Computed values

PBEsol+DMFT gives V5MoSi2 [P-4m2] a γ of 36.784 mJ/(mol K²). a learned potential, harmonic, on a structure that the potential relaxed and DFT didn't predicts that Ru7IrB16 [Imm2] has a first phononic band gap edge ratio from a machine-learned interatomic potential (upper/lower, 1 when there is no gap) of 1.45, a ZPE (MLIP) of 87.6 meV atom⁻¹ and a MLIP vibrational entropy S_vib at 298 K of 324 J/(mol K). DFT-r2SCAN gives Ni3Pd2 [R-3m] an energy above the ground-state hull of 77 meV atom⁻¹, a cohesion energy of 4.37 eV/atom, a DOS(EF) of 0.77 per eV per atom, an unrenormalized Sommerfeld coefficient γ0 of 9.00 mJ/(mol K²) and a calculated density of 10.22 g/cm^3. PBEsol+DMFT predicts that MoPt2 [C2/m] has a γ of 4.737 mJ/(mol K²). DFT-r2SCAN gives Ca3In4Al2 [C2/m] an energy above the ground-state hull of 77 meV atom⁻¹, a cohesion energy of 3.00 eV/atom, a DOS(EF) of 0.42 per eV per atom, an unrenormalized Sommerfeld coefficient γ0 of 8.91 mJ/(mol K²) and a calculated density of 4.52 g/cm^3. PBEsol+DMFT predicts that HfNbCoSi2 [I-4m2] has a γ of 16.735 mJ/(mol K²). DFT-r2SCAN gives Sc3OsO [Cmcm] an energy above the ground-state hull of 35 meV atom⁻¹, a cohesion energy of 6.14 eV/atom, a DOS(EF) of 0.69 per eV per atom, an unrenormalized Sommerfeld coefficient γ0 of 8.10 mJ/(mol K²), a calculated density of 7.07 g/cm^3 and an E_form (SOC) of -1.522 eV/atom. PBEsol+DMFT predicts that Ba2PtNiZn6 [Fm-3m] has a γ of 12.82 mJ/(mol K²).